First-principles data

According to DFT (PBEsol), WSO₂ [No. 123] has a conventional cell volume (Z = 1) of 67.87 Å³.